[r2SCAN] tetragonal SrCaLa2Cu in P4/mmm: volume of the conventional unit cell = 194.9 Å³, number of atoms in the cell = 5
[r2SCAN] rhombohedral BaSn(IO3)6 in R3: unit cell volume (hexagonal axes, Z = 3) = 1262 Å³, volume per atom = 16.18 Å³
[HSE06] rhombohedral Pb4SSe2Te in R3m: volume of the unit cell (hexagonal axes) = 716.5 Å³, number of formula units Z = 3
[SevenNet-0 (machine-learned potential)] tetragonal Li2NaAgS2 in P-4m2: conventional cell volume = 114.9 Å³, number of formula units Z = 1
[r2SCAN] monoclinic MgAg8In2 in C2/m: volume of the unit cell = 401.2 Å³, number of formula units Z = 2
[MS2] cubic AlIn3Sb4 in P-43m: unit cell volume = 265.4 Å³, number of formula units Z = 1
[r2SCAN] orthorhombic La2IrO6 in P212121: conventional cell volume (Z = 4) = 528.8 Å³
[PBEsol] cubic MgInCl3 in Pm-3m: volume of the conventional unit cell (5 atoms) = 119.1 Å³
[PET-MAD-S 1.6 (machine-learned potential)] Nb5Mo4 in P-3m1: cell volume = 153.5 Å³, number of formula units Z = 1, volume per atom = 17.05 Å³
[PBEsol] VNi in Pm-3m: cell volume = 23.78 Å³, number of atoms in the cell = 2
[PBEsol] rhombohedral BiFeO3 in R3c: unit-cell volume (hexagonal axes, Z = 6) = 363.0 Å³, volume per atom = 12.10 Å³
[r2SCAN+D3(BJ)] InGaPSb in R3m: unit cell volume (hexagonal axes, 12 atoms) = 324.1 Å³
[PBE] orthorhombic KLaSn2O6 in Amm2: cell volume V (20 atoms) = 277.6 Å³
[PBEsol] Co3Ge2S2 in R-3m: cell volume (hexagonal axes) = 276.6 Å³, number of atoms in the cell = 21
[mBEEF] monoclinic GeTaO3 in C2: unit-cell volume = 315.4 Å³, number of atoms in the cell = 20
[SevenNet-l3i5 (machine-learned potential)] triclinic Sr2IrBiO6 in P-1 (remark: not the ground state): volume of the unit cell = 147.8 Å³, number of atoms in the cell = 10, volume per atom = 14.78 Å³
[r2SCAN] rhombohedral Cu2Zn3Se5 in R3m: unit cell volume (hexagonal axes) = 649.5 Å³, number of formula units Z = 3
[r2SCAN+D3(BJ)] hcp Cd in P63/mmc: unit cell volume (2 atoms) = 42.83 Å³
[PBEsol] A15 Mo3Os: cell volume = 120.7 Å³, number of atoms in the cell = 8
[r2SCAN+rVV10] BaCu2O2 in I41/amd: unit cell volume = 323.7 Å³, number of atoms in the cell = 20, volume per atom = 16.19 Å³
[revPBE] MgCdSSe in R3m: unit cell volume (hexagonal axes) = 255.2 Å³, number of atoms in the cell = 12, volume per atom = 21.26 Å³
[AFQMC] cubic CaGeO3 perovskite in Pm-3m: volume of the conventional unit cell = 52.03 Å³, number of formula units Z = 1, volume per atom = 10.41 Å³
[LDA] monoclinic YTaSe4 in C2/c: cell volume V (Z = 4) = 559.9 Å³
[r2SCAN] monoclinic Mn2GaO4 in Cm: unit cell volume = 304.1 Å³, number of formula units Z = 4
[r2SCAN] monoclinic La8FeRh2 in C2/m: unit-cell volume = 721.2 Å³, number of atoms in the cell = 22
[r2SCAN] monoclinic ZnGeSiO5 in C2/c: unit-cell volume (32 atoms) = 342.7 Å³
[PBEsol] cubic CsRbTl2Cl6 in F-43m: unit cell volume = 1338 Å³, number of atoms in the cell = 40
[r2SCAN+rVV10] rhombohedral RbPbBr3 in R-3: unit cell volume (hexagonal axes) = 1206 Å³, number of atoms in the cell = 30
[r2SCAN] Fe2MoAl in Fm-3m: unit cell volume (16 atoms) = 207.2 Å³
[TM] hexagonal LaIrZn in P-6m2: unit cell volume = 64.23 Å³, number of atoms in the cell = 3
[MS-B86bl] tetragonal Hf2Zr3In in P4/mmm: cell volume V (6 atoms) = 135.2 Å³
[PET-OMat-S (machine-learned potential)] orthorhombic HgZn3SeTe3 in Pmm2: volume of the conventional unit cell (8 atoms) = 236.8 Å³, volume per atom = 29.61 Å³